Calculated properties

YMoO4 (I41/a, #88) by r2SCAN -> magnetic moment per formula unit 0.00 μB
Ag3Rh (P-6m2, #187) by r2SCAN (remark: doubtful) -> magnetic moment per formula unit 0.42 μB